First-principles data

1. hexagonal ordered Zr₀.₇₅Ti₀.₂₅ in P6₃/mmc, hexagonal: r²SCAN hull distance 43 meV atom⁻¹, energy of cohesion 5.40 eV atom⁻¹, DOS(EF) 0.82 per eV per atom, Sommerfeld parameter γ from the bare DOS at EF 1.93 mJ/(mol K²), mass per unit volume 6.09 g/cm³
2. ZrTiZn in P4/nmm: r²SCAN hull distance 125 meV atom⁻¹, energy of cohesion 4.04 eV atom⁻¹, DOS(EF) 0.90 per eV per atom, Sommerfeld parameter γ from the bare DOS at EF 6.39 mJ/(mol K²), mass per unit volume 6.25 g/cm³
3. cubic MgAuAs in F4̄3m, cubic: r²SCAN hull distance 43 meV atom⁻¹, energy of cohesion 3.11 eV atom⁻¹, DOS(EF) 0.11 per eV per atom, Sommerfeld parameter γ from the bare DOS at EF 0.81 mJ/(mol K²), mass per unit volume 8.17 g/cm³, formation energy per atom including spin-orbit coupling -0.461 eV atom⁻¹
4. tetragonal LaIrInGa₄ in P4/mmm, tetragonal: r²SCAN hull distance 46 meV atom⁻¹, energy of cohesion 4.13 eV atom⁻¹, DOS(EF) 0.30 per eV per atom, Sommerfeld parameter γ from the bare DOS at EF 4.90 mJ/(mol K²), mass per unit volume 8.46 g/cm³, formation energy per atom including spin-orbit coupling -0.578 eV atom⁻¹
5. cubic ordered SrTa₀.₅Nb₀.₅O₃ in Fm3̄m, cubic: r²SCAN hull distance 47 meV atom⁻¹, energy of cohesion 6.62 eV atom⁻¹, DOS(EF) 0.24 per eV per atom, Sommerfeld parameter γ from the bare DOS at EF 2.80 mJ/(mol K²), mass per unit volume 6.88 g/cm³, formation energy per atom including spin-orbit coupling -3.114 eV atom⁻¹
6. MgFeRh4Zn2 in P4/mmm: r²SCAN hull distance 6 meV atom⁻¹, energy of cohesion 4.31 eV atom⁻¹, DOS(EF) 0.42 per eV per atom, Sommerfeld parameter γ from the bare DOS at EF 7.92 mJ/(mol K²), mass per unit volume 9.52 g/cm³
7. tetragonal CaLa₃Cu₄ in P4/mmm, tetragonal: r²SCAN hull distance 56 meV atom⁻¹, energy of cohesion 3.78 eV atom⁻¹, DOS(EF) 0.79 per eV per atom, Sommerfeld parameter γ from the bare DOS at EF 14.96 mJ/(mol K²), mass per unit volume 6.22 g/cm³
8. Heusler ScNi₂Al: r²SCAN hull distance 0.0 meV atom⁻¹, energy of cohesion 4.85 eV atom⁻¹, DOS(EF) 0.54 per eV per atom, Sommerfeld parameter γ from the bare DOS at EF 5.12 mJ/(mol K²), mass per unit volume 5.80 g/cm³
9. tetragonal TiCo₂Pd in P4/mmm, tetragonal: r²SCAN hull distance 60 meV atom⁻¹, energy of cohesion 4.85 eV atom⁻¹, DOS(EF) 0.48 per eV per atom, Sommerfeld parameter γ from the bare DOS at EF 4.56 mJ/(mol K²), mass per unit volume 8.79 g/cm³
10. tetragonal Cr₃MnAl₂ in P4mm, tetragonal: r²SCAN hull distance 49 meV atom⁻¹, energy of cohesion 3.63 eV atom⁻¹, DOS(EF) 0.44 per eV per atom, Sommerfeld parameter γ from the bare DOS at EF 6.24 mJ/(mol K²), mass per unit volume 5.37 g/cm³
11. triclinic Pd₂Ag₅Au₂ in P1̄, triclinic: r²SCAN hull distance 8 meV atom⁻¹, energy of cohesion 3.36 eV atom⁻¹, DOS(EF) 0.27 per eV per atom, Sommerfeld parameter γ from the bare DOS at EF 5.85 mJ/(mol K²), mass per unit volume 12.65 g/cm³, formation energy per atom including spin-orbit coupling -0.098 eV atom⁻¹
12. monoclinic V₂Rh₆Pt in C2/m, monoclinic: r²SCAN hull distance 77 meV atom⁻¹, energy of cohesion 5.62 eV atom⁻¹, DOS(EF) 1.08 per eV per atom, Sommerfeld parameter γ from the bare DOS at EF 22.86 mJ/(mol K²), mass per unit volume 12.32 g/cm³, formation energy per atom including spin-orbit coupling -0.328 eV atom⁻¹
13. hexagonal DyCuAl in P6̄2m, hexagonal: r²SCAN hull distance 0.0 meV atom⁻¹, DOS(EF) 0.60 per eV per atom, Sommerfeld parameter γ from the bare DOS at EF 4.26 mJ/(mol K²), mass per unit volume 7.45 g/cm³
14. orthorhombic SrPd₂Ga₅ in Immm, orthorhombic: r²SCAN hull distance 37 meV atom⁻¹, energy of cohesion 3.59 eV atom⁻¹, DOS(EF) 0.27 per eV per atom, Sommerfeld parameter γ from the bare DOS at EF 5.04 mJ/(mol K²), mass per unit volume 7.18 g/cm³
15. rhombohedral YCo₃ in R3̄m, rhombohedral: r²SCAN hull distance 53 meV atom⁻¹, energy of cohesion 4.65 eV atom⁻¹, DOS(EF) 0.61 per eV per atom, Sommerfeld parameter γ from the bare DOS at EF 5.80 mJ/(mol K²), mass per unit volume 6.61 g/cm³
16. tetragonal Zr₂AlSb₃ in P4̄m2, tetragonal: r²SCAN hull distance 0.0 meV atom⁻¹, energy of cohesion 4.42 eV atom⁻¹, DOS(EF) 0.33 per eV per atom, Sommerfeld parameter γ from the bare DOS at EF 4.68 mJ/(mol K²), mass per unit volume 7.00 g/cm³, formation energy per atom including spin-orbit coupling -0.648 eV atom⁻¹
17. orthorhombic Mn₂Pd₈S in Immm, orthorhombic: r²SCAN hull distance 49 meV atom⁻¹, energy of cohesion 4.15 eV atom⁻¹, DOS(EF) 0.36 per eV per atom, Sommerfeld parameter γ from the bare DOS at EF 9.3 mJ/(mol K²), mass per unit volume 9.88 g/cm³
18. Y8Sn5Ge in I-4: r²SCAN hull distance 11 meV atom⁻¹, energy of cohesion 4.69 eV atom⁻¹, DOS(EF) 0.10 per eV per atom, Sommerfeld parameter γ from the bare DOS at EF 3.2 mJ/(mol K²), mass per unit volume 5.82 g/cm³, formation energy per atom including spin-orbit coupling -0.899 eV atom⁻¹
19. tetragonal Y₃MgZn₂ in P4/mmm, tetragonal: r²SCAN hull distance 1 meV atom⁻¹, energy of cohesion 3.13 eV atom⁻¹, DOS(EF) 0.82 per eV per atom, Sommerfeld parameter γ from the bare DOS at EF 11.64 mJ/(mol K²), mass per unit volume 4.80 g/cm³
20. tetragonal Sc₃MgHf₂ in P4/mmm, tetragonal: r²SCAN hull distance 38 meV atom⁻¹, energy of cohesion 4.40 eV atom⁻¹, DOS(EF) 1.03 per eV per atom, Sommerfeld parameter γ from the bare DOS at EF 14.52 mJ/(mol K²), mass per unit volume 6.10 g/cm³, formation energy per atom including spin-orbit coupling 0.017 eV atom⁻¹
21. orthorhombic Co₄RhIr in Immm, orthorhombic: r²SCAN hull distance 40 meV atom⁻¹, energy of cohesion 5.22 eV atom⁻¹, DOS(EF) 0.52 per eV per atom, Sommerfeld parameter γ from the bare DOS at EF 7.32 mJ/(mol K²), mass per unit volume 12.09 g/cm³, formation energy per atom including spin-orbit coupling 0.027 eV atom⁻¹
22. orthorhombic ScCu₃ in Pmmn, orthorhombic: r²SCAN hull distance 35 meV atom⁻¹, energy of cohesion 4.12 eV atom⁻¹, DOS(EF) 0.42 per eV per atom, Sommerfeld parameter γ from the bare DOS at EF 3.92 mJ/(mol K²), mass per unit volume 7.05 g/cm³
23. tetragonal FeNiIrZn in I4̄m2, tetragonal: r²SCAN hull distance 10 meV atom⁻¹, energy of cohesion 4.70 eV atom⁻¹, DOS(EF) 0.36 per eV per atom, Sommerfeld parameter γ from the bare DOS at EF 3.40 mJ/(mol K²), mass per unit volume 12.22 g/cm³, formation energy per atom including spin-orbit coupling -0.209 eV atom⁻¹
24. cubic YVFe₄ in F4̄3m, cubic: r²SCAN hull distance 115 meV atom⁻¹, energy of cohesion 4.54 eV atom⁻¹, DOS(EF) 0.71 per eV per atom, Sommerfeld parameter γ from the bare DOS at EF 10.08 mJ/(mol K²), mass per unit volume 6.78 g/cm³
25. orthorhombic ordered Ta₀.₅Nb₀.₅P in Imm2, orthorhombic: r²SCAN hull distance 0.0 meV atom⁻¹, energy of cohesion 6.36 eV atom⁻¹, DOS(EF) 0.04 per eV per atom, Sommerfeld parameter γ from the bare DOS at EF 0.22 mJ/(mol K²), mass per unit volume 8.80 g/cm³, formation energy per atom including spin-orbit coupling -1.068 eV atom⁻¹
26. tetragonal PtCuIn in P4/nmm, tetragonal: r²SCAN hull distance 89 meV atom⁻¹, energy of cohesion 4.32 eV atom⁻¹, DOS(EF) 0.38 per eV per atom, Sommerfeld parameter γ from the bare DOS at EF 2.70 mJ/(mol K²), mass per unit volume 12.35 g/cm³, formation energy per atom including spin-orbit coupling -0.304 eV atom⁻¹
27. tetragonal LaNiSn₃ in I4mm, tetragonal: r²SCAN hull distance 61 meV atom⁻¹, energy of cohesion 4.20 eV atom⁻¹, DOS(EF) 0.26 per eV per atom, Sommerfeld parameter γ from the bare DOS at EF 3.10 mJ/(mol K²), mass per unit volume 7.64 g/cm³, formation energy per atom including spin-orbit coupling -0.524 eV atom⁻¹
28. hexagonal LaCuGe in P6₃/mmc, hexagonal: r²SCAN hull distance 0.0 meV atom⁻¹, energy of cohesion 4.65 eV atom⁻¹, DOS(EF) 0.19 per eV per atom, Sommerfeld parameter γ from the bare DOS at EF 1.32 mJ/(mol K²), mass per unit volume 6.91 g/cm³
29. V5RuGe2 in P-4m2: r²SCAN hull distance 0.0 meV atom⁻¹, energy of cohesion 5.15 eV atom⁻¹, DOS(EF) 0.52 per eV per atom, Sommerfeld parameter γ from the bare DOS at EF 9.68 mJ/(mol K²), mass per unit volume 7.90 g/cm³
30. cubic SrCa₃Sb₃ in P2₁3, cubic: r2SCAN+rVV10 hull distance 48 meV atom⁻¹, energy of cohesion 3.61 eV atom⁻¹, DOS(EF) 0.76 per eV per atom, Sommerfeld parameter γ from the bare DOS at EF 12.46 mJ/(mol K²), mass per unit volume 4.35 g/cm³, formation energy per atom including spin-orbit coupling -1.190 eV atom⁻¹
31. cubic V₆SnP in Pm3̄, cubic: r²SCAN hull distance 82 meV atom⁻¹, energy of cohesion 4.69 eV atom⁻¹, DOS(EF) 0.84 per eV per atom, Sommerfeld parameter γ from the bare DOS at EF 15.76 mJ/(mol K²), mass per unit volume 6.94 g/cm³, formation energy per atom including spin-orbit coupling -0.360 eV atom⁻¹
32. orthorhombic Pd₃Ag₃Au₂ in Pmmm, orthorhombic: r²SCAN hull distance 0.0 meV atom⁻¹, energy of cohesion 3.58 eV atom⁻¹, DOS(EF) 0.32 per eV per atom, Sommerfeld parameter γ from the bare DOS at EF 6.00 mJ/(mol K²), mass per unit volume 13.15 g/cm³, formation energy per atom including spin-orbit coupling -0.115 eV atom⁻¹